Simulation summary

Q: What does r2SCAN+rVV10 give for CsPuSn$_2$Br$_8$ [P$\bar{1}$]?
A: The magnetic polarization J is 0.13 T.